- Sn7Mg12Ba2 in P-3: DFT-r2SCAN hull distance 0.0 meV atom⁻¹, energy of cohesion 2.65 eV/atom, theoretical density 4.17 g cm⁻³, heat of formation with spin-orbit effects included -0.394 eV/atom
- Mg2SBr2 in R-3m: r²SCAN+rVV10 hull distance 8 meV atom⁻¹, energy of cohesion 3.63 eV/atom, theoretical density 3.53 g cm⁻³
- UCoI6 in P-1: r²SCAN+U+rVV10 hull distance 7 meV atom⁻¹, theoretical density 5.53 g cm⁻³
- Zn4IrLu in F-43m: DFT-r2SCAN hull distance 0.0 meV atom⁻¹, energy of cohesion 3.40 eV/atom, theoretical density 11.77 g cm⁻³, heat of formation with spin-orbit effects included -0.508 eV/atom